{"compound": "Th2Rh3Si5", "space_group": "Ibam", "method": "r2SCAN", "cell volume [Å³]": 687.6, "number of formula units Z": 4}